Compound & Space group & Method & Cell volume (Z = 2) [Å³] \\
\hline
K$_2$OsO$_4$ & No. 139 & r²SCAN & 199.8 \\